According to DFT (r2SCAN), the (100) surface of YIrSn [Pnma] (ending in Y over Sn) has a WF of 2.84 eV.

According to DFT (r2SCAN), the (001) surface of TaWB [Cmcm] (ending in half a plane of TaWB over TaWB) has a WF of 3.99 eV.

According to r2SCAN+rVV10, orthorhombic In₃Sb₂Te(010) surface [No. 71] has a WF of 4.58 eV.

According to DFT (r2SCAN), rhombohedral Ni₃(O₂)₄(112̄0) surface [No. 148] (terminated by NiO₂ (out of Ni₂O₂) over O) has a WF of 5.33 eV.

According to DFT (r2SCAN), the (101) surface of GdReCo [Imma] has a WF of 2.55 eV.

At the DFT (r2SCAN) level, hexagonal ScCo₃Si₂(101̄0) surface [No. 191] (terminated by ScCo over Si) shows a WF of 4.20 eV.

According to DFT (r2SCAN), hexagonal ZnMoN₂(101̄1) surface [No. 186] (terminated by Mo over Zn) has a WF of 4.10 eV.

At the DFT (r2SCAN) level, the (101) surface of ZrCr2Al4 [I4/mmm] (7.9 Å film) shows a WF of 4.58 eV.

According to DFT (r2SCAN), hexagonal CaVB₄(112̄0) surface [No. 191] (6.1 Å thick) has a WF of 3.57 eV.

At the v2-sregTM level, orthorhombic Ba₃Sr₂Pt(100) surface [No. 71] (8.8 Å thick) shows a WF of 2.52 eV.

According to hybrid DFT (HSE06), orthorhombic AgCu₉(110) surface [No. 47] (4.2 Å thick) has a WF of 4.62 eV.

At the HSE12s level, tetragonal HgSb₂(110) surface [No. 141] (6.2 Å thick) shows a WF of 4.49 eV.